## TaNb3C4 (Pm-3m)
LDA results
remark: doubtful: it includes the strain energy of another functional's geometry
enthalpy of mixing ΔH_mix from the Fm-3m end members NbC and TaC: -1.307 meV per atom